Simulation summary

With r2SCAN+U, we obtain for orthorhombic VBr2Cl (Fddd, #70) a volume of the conventional unit cell of 1770 Å³ and a number of formula units Z of 16.

Calculations on orthorhombic Zr2NiPd (Amm2, #38) with DFT-r2SCAN yield a volume of the conventional unit cell of 143.0 Å³, a number of atoms in the cell of 8 and a volume per atom of 17.87 Å³.